First-principles data

With PBEsol, we obtain for Al4In2P5Sb (space group No. 156) (biaxial ε_∥ = +1%, (10-10) plane) an average volume per atom of 23.7 Å³ per atom.
With PBEsol, we obtain for La4AsPTe2 (space group No. 25) (under biaxial strain of -3% in the (001) plane, other dimensions fixed) a calculated energy gap of 0.00 eV.
Calculations on AuCa2N (space group No. 63) with r²SCAN (remark: may be too low, without LO-TO splitting) yield a maximum phonon frequency of 481 cm^-1.
With r²SCAN, we obtain for Fe3Mg4Yb4H22 (space group No. 215) a solar absorptivity of the opaque material of 83 %, a visible transmittance T_vis at a film thickness of 10 nm of 81 % and an average imaginary part of the interband relative permittivity (800–2500 nm) of 4.2.
Calculations on a nitrogen monovacancy in Hf2N2Se (space group No. 194) with r2SCAN with HSE06 band edges (remark: further charges may be stable) yield a (3+/2+) triple donor level above the valence band of 0.19 eV, a (3+/2+) triple donor level below the conduction band of 1.28 eV, a (2+/1+) double donor level above the valence band of 0.40 eV, a (2+/1+) double donor level below the conduction band of 1.07 eV, a (1+/0) donor level above the valence band of 1.46 eV and a (1+/0) donor level below the conduction band of 0.01 eV.
Calculations on electrons in orthorhombic-I HfO2 (space group Pbca) with r2SCAN+SOC yield a peak relaxation-time-normalized power factor at 300 K of 16 ×10¹⁰ W/(m K² s), a peak relaxation-time-normalized power factor at 600 K of 34 ×10¹⁰ W/(m K² s) and a peak relaxation-time-normalized power factor at 900 K of 46 ×10¹⁰ W/(m K² s).
With r2SCAN+rVV10, we obtain for AuCsSe2 (space group No. 127) a conduction-band density-of-states effective mass of 2.2 m0, an effective density of states in the conduction band at 300 K of 8.5e+19 cm⁻³, an energy separation between the two lowest conduction bands of 0.00 eV, an effective hole mass of 1.1 m0, a hole density-of-states effective mass of 2.1 m0 and a 300 K effective density of valence-band states N_V of 7.7e+19 cm⁻³.
With r2SCAN+D3(BJ)-ATM, we obtain for ordered Ba0.25Sr0.5Ca0.25Se (space group No. 10) a formation enthalpy of -2.36 eV per atom.
Calculations on Sr3Mg2Al4 (space group C2/m) with r²SCAN yield a resistivity–mean free path product along the worst axis of 46.5 ×10⁻¹⁶ Ω m².
Calculations on Al3Au2Sr (space group No. 12) with r²SCAN yield an ε_2^inter(3 eV) of 13 and an ε_2^inter(5 eV) of 4.7.
With r²SCAN, we obtain for Pr3WO6(BO3) (space group P63) (at 600 K) a phonon frequency at which cumulative κ_lat reaches 50% of the total of 46 cm^-1 and a phonon frequency at which cumulative κ_lat reaches 90% of the total of 180 cm^-1.
Calculations on SrSnAs2O8 (space group No. 147) with r2SCAN+SOC yield a spin splitting ΔE_VB of 0.00 meV, a spin-splitting parameter α of the valence band of 0.00 eV Å, a spin-orbit-induced spin splitting in the conduction band of 0.00 meV and a k-linear conduction-band spin-splitting coefficient of 0.00 eV Å.